monoclinic Zr₄HfCrN₆ (C2/m) was studied in PBEsol (remark: another spin order may be lower), where its total magnetic moment per formula unit equals 1.36 μB.